First-principles data

With r2SCAN+rVV10, we obtain for tetragonal TaP(001) covered by B2 TbMg(100) a contact potential of -1.63 eV.